Task: estimate the r²SCAN+U result for K2Mn3H4P4O12 (R-3m, #166).
Answer: electron DOS mass mde 5.1 m0, conduction-band effective DOS at 300 K 2.9e+20 cm^-3, energy of the next same-spin conduction band above the lowest conduction band 0.22 eV, effective mass of a hole (m*h) 26 m0, hole density-of-states effective mass 14 m0 and Nv at 300 K 1.3e+21 cm^-3

Task: estimate the r²SCAN result for La2GeO7C (P-1, #2).
Answer: electron DOS mass mde 10 m0, conduction-band effective DOS at 300 K 8.2e+20 cm^-3, energy difference between the first and second conduction bands 0.06 eV, effective mass of a hole (m*h) 3.8 m0, hole density-of-states effective mass 4.1 m0 and Nv at 300 K 2.1e+20 cm^-3

Q: What does r²SCAN+U give for K2MoO6P (Fmm2, #42)?
A: The electron DOS mass mde is 8.3 m0, the conduction-band effective DOS at 300 K is 6e+20 cm^-3, the energy of the next same-spin conduction band above the lowest conduction band is 0.50 eV, the effective mass of a hole (m*h) is 12 m0, the hole density-of-states effective mass is 12 m0 and the Nv at 300 K is 1e+21 cm^-3.

Task: estimate the r²SCAN result for SrCuC2O6 (P-1, #2).
Answer: electron DOS mass mde 17 m0, conduction-band effective DOS at 300 K 1.7e+21 cm^-3, energy of the next same-spin conduction band above the lowest conduction band 3.52 eV, opposite-spin CB edge relative to the overall CB minimum 3.36 eV, effective mass of a hole (m*h) 3.5 m0 and hole density-of-states effective mass 3.9 m0

Task: estimate the r²SCAN+rVV10 result for Na3InPa2Te6 (C2/m).
Answer: electron DOS mass mde 5.8 m0, conduction-band effective DOS at 300 K 3.5e+20 cm^-3, energy of the next same-spin conduction band above the lowest conduction band 0.01 eV, effective mass of a hole (m*h) 1.0 m0, hole density-of-states effective mass 2.6 m0 and Nv at 300 K 1e+20 cm^-3

Task: estimate the r²SCAN result for rhombohedral indium sesquioxide.
Answer: electron DOS mass mde 0.19 m0, conduction-band effective DOS at 300 K 2.1e+18 cm^-3, energy difference between the first and second conduction bands 4.29 eV, effective mass of a hole (m*h) 3.4 m0, hole density-of-states effective mass 16 m0 and Nv at 300 K 1.5e+21 cm^-3

Task: estimate the r²SCAN+rVV10 result for Mg2EuSb2 (P-3m1, #164).
Answer: electron DOS mass mde 1.4 m0, conduction-band effective DOS at 300 K 4.1e+19 cm^-3, energy of the next same-spin conduction band above the lowest conduction band 0.29 eV, effective mass of a hole (m*h) 2.7 m0, hole density-of-states effective mass 3.5 m0 and Nv at 300 K 1.7e+20 cm^-3

Task: estimate the r²SCAN result for Ca2Ge(PO4)2·2H2O (P-1, #2).
Answer: electron DOS mass mde 2.4 m0, conduction-band effective DOS at 300 K 9.4e+19 cm^-3, energy difference between the first and second conduction bands 0.57 eV, effective mass of a hole (m*h) 2.2 m0, hole density-of-states effective mass 4.5 m0 and Nv at 300 K 2.4e+20 cm^-3

Q: What does r²SCAN give for Sc2NpO6 (P42/mnm)?
A: The electron DOS mass mde is 19 m0, the conduction-band effective DOS at 300 K is 2e+21 cm^-3, the energy of the next same-spin conduction band above the lowest conduction band is 0.00 eV, the hole density-of-states effective mass is 30 m0, the Nv at 300 K is 4.2e+21 cm^-3 and the separation of the two highest valence bands in the VBM spin channel is 0.00 eV.

Task: estimate the r²SCAN+U+rVV10 result for Fe2PtCl8 (C2/m).
Answer: electron DOS mass mde 24 m0, conduction-band effective DOS at 300 K 2.9e+21 cm^-3, energy of the next same-spin conduction band above the lowest conduction band 0.00 eV, effective mass of a hole (m*h) 9.0 m0, hole density-of-states effective mass 12 m0 and Nv at 300 K 1e+21 cm^-3

Q: What does r²SCAN give for Bi3B6O14 (P1, #1)?
A: The electron DOS mass mde is 3.8 m0, the conduction-band effective DOS at 300 K is 1.9e+20 cm^-3, the energy of the next same-spin conduction band above the lowest conduction band is 3.79 eV, the opposite-spin CB edge relative to the overall CB minimum is 3.62 eV, the effective mass of a hole (m*h) is 2.5 m0 and the hole density-of-states effective mass is 3.8 m0.

Task: estimate the r²SCAN result for K2H7P3O9 (P-1, #2).
Answer: electron DOS mass mde 5.6 m0, conduction-band effective DOS at 300 K 3.3e+20 cm^-3, energy difference between the first and second conduction bands 0.09 eV, effective mass of a hole (m*h) 14 m0, hole density-of-states effective mass 16 m0 and Nv at 300 K 1.7e+21 cm^-3

Q: What does r²SCAN+U give for NiSnS2O8 (C2/m, #12)?
A: The electron DOS mass mde is 14 m0, the conduction-band effective DOS at 300 K is 1.3e+21 cm^-3, the energy of the next same-spin conduction band above the lowest conduction band is 0.02 eV, the effective mass of a hole (m*h) is 3.2 m0, the hole density-of-states effective mass is 5.7 m0 and the Nv at 300 K is 3.4e+20 cm^-3.

Task: estimate the r²SCAN result for ZnTl2K2F6 (C2/m, #12).
Answer: electron DOS mass mde 1.5 m0, conduction-band effective DOS at 300 K 4.8e+19 cm^-3, energy difference between the first and second conduction bands 0.63 eV, effective mass of a hole (m*h) 2.5 m0, hole density-of-states effective mass 4.8 m0 and Nv at 300 K 2.6e+20 cm^-3

Q: What does r²SCAN+U give for K2U3TaO12 (C2/m)?
A: The electron DOS mass mde is 22 m0, the conduction-band effective DOS at 300 K is 2.7e+21 cm^-3, the energy of the next same-spin conduction band above the lowest conduction band is 0.00 eV, the hole density-of-states effective mass is 21 m0, the Nv at 300 K is 2.5e+21 cm^-3 and the separation of the two highest valence bands in the VBM spin channel is 0.93 eV.

Task: estimate the r²SCAN result for strontium zirconium oxide (P4mm, #99).
Answer: electron DOS mass mde 0.81 m0, conduction-band effective DOS at 300 K 1.8e+19 cm^-3, energy difference between the first and second conduction bands 0.26 eV, effective mass of a hole (m*h) 1.8 m0, hole density-of-states effective mass 6.5 m0 and Nv at 300 K 4.1e+20 cm^-3